Simulation summary

| Formula | Space group | Case | Method | Remark | Result |
|---|---|---|---|---|---|
| orthorhombic B4CoCr6Fe | Amm2 | +0.8% (001) biaxial strain | PET-OMat-S (machine-learned potential) | - | volume 9 Å³/atom |
| LaSn3(110)/GaP(110) contact | - | - | r²SCAN+rVV10 with HSE06 band edges | this method failed a lab check: a barrier's change between two metals on one substrate | electron barrier 1.32 eV; hole barrier 0.89 eV |
| RbK2AgBr4 | Cmcm | - | r²SCAN+rVV10 | - | electrons per atom (filled shells, Rb 4p) 6.0; band centre from the valence band top (filled shells, Rb 4p) -9.61 eV; electrons per atom (filled shells, K 3p) 6.0; band centre from the valence band top (filled shells, K 3p) -11.91 eV; electrons per atom (filled shells, Ag 4d) 9.9; band centre from the valence band top (filled shells, Ag 4d) -1.96 eV |
| Mg2OSe | Pmmn | Mg vacancy, site 2a at 0.25 0.25 0.17, in the growth that favours it most | r²SCAN with HSE06 band edges | further charges may be stable | formation energy with Fermi level at valence band top (charge -1) 2.71 eV; formation energy with Fermi level at valence band top (charge -2) 3.51 eV |
| tetragonal O25Ta9V | I-4 | electrons | HSE06 + SOC | - | highest power factor over relaxation time (300 K) 5.2 ×10¹⁰ W/(m K² s); highest power factor over relaxation time (600 K) 7.5 ×10¹⁰ W/(m K² s); highest power factor over relaxation time (900 K) 9.8 ×10¹⁰ W/(m K² s) |
| cubic Cs2F6NaRh | Fm-3m | (001)-plane biaxial strain: +4.5%, cell clamped out of plane | r²SCAN | - | lowest optical phonon at the zone centre (negative if imaginary) 64.91 cm⁻¹; mean electronic relative permittivity 2.374; long-wavelength refractive index (mean over directions) 1.541; birefringence (extraordinary less ordinary index) -0.003 |
| hexagonal CuInLa | P-62m | - | PBEsol | without LO-TO splitting | top optical phonon 169 cm-1 |
| ScNiGa2 | Cmcm | (010) surface, no spin | r²SCAN | - | surface energy 1.5 J/m2 |